Computed values

| Compound | Symmetry | System | Functional | Result |
|---|---|---|---|---|
| ZrNiAl5 | P4/mmm | - | r2SCAN | phonon-limited resistivity at room temperature along the most conductive direction (r2SCAN) 14.68 μΩ cm; r2SCAN electrical resistivity anisotropy ratio (max/min) 2.18; r2SCAN electron-phonon resistivity at 77 K in the Ziman approximation 2.01 μΩ cm; temperature coefficient of resistivity (TCR) due to electron-phonon scattering at room temperature, calculated with r2SCAN 0.385 % per K; τ_Drude(300 K) 11.9 fs; unscreened plasma frequency ωp from the r²SCAN functional 4.79 eV |
| monoclinic SrLu2GeO6 | P21 | - | HSE06 | calculated minimum direct band gap 6.25 eV |
| VBr3 | C2/m | u: 5.4, double counting: following, kelvin: 600 | PBEsol+DMFT at 600 K with U = 5.4 eV | relative DMFT spectral weight of the magnetic ions at the poorer gap edge (taken as 0 for no gap or a gap set by a wide band) 81 % |
| orthorhombic LaCdO2I | Cmc21 | - | vdW-DF3-opt2 | E_form -2.11 eV/atom |